DFT results

compound  symmetry  theory  remark  result
lanthanum scandate  R3c  PET-MAD-S 1.6 (machine-learned potential)  -  conventional cell volume (hexagonal axes) 400.8 Å³; number of atoms in the cell 30; volume per atom 13.36 Å³
HfZr3O8  Cmmm  r2SCAN  -  conventional cell volume (24 atoms) 261.8 Å³
KAu2Bi  P4/nmm  r²SCAN+rVV10  -  volume of the conventional unit cell (Z = 2) 224.6 Å³
MoNbTe₄  P-3m1  rev-vdW-DF2  -  unit cell volume 311.0 Å³; number of formula units Z 2
BrI₆Rb  R-3m  LDA  -  unit cell volume (hexagonal axes, Z = 3) 1004 Å³
zinc-blende GeSn  -  r2SCAN  -  volume of the conventional unit cell 230.3 Å³; number of formula units Z 4; volume per atom 28.79 Å³
monoclinic double perovskite NbO₆ScSr₂  -  r2SCAN  -  volume of the unit cell (20 atoms) 261.8 Å³; volume per atom 13.09 Å³
GaH₇RbSm  P-1  r2SCAN  -  unit cell volume (60 atoms) 979.2 Å³
AlCd₂GaHf₂Ti₂  Pmm2  r2SCAN  -  cell volume V (16 atoms) 292.5 Å³
Ag₂As₂S₆Sn  P-3  LDA  doubtful: it relaxed to a cell whose proportions differ from the given one's by over 8%  unit cell volume 225.6 Å³; number of atoms in the cell 11
Mg₂O₆ScW  C2/m  PBEsol  -  cell volume (Z = 2) 219.3 Å³; volume per atom 10.97 Å³
SnGeTe2  P4/mmm  PET-OMAD-S (machine-learned potential)  -  cell volume V 113.4 Å³; number of formula units Z 1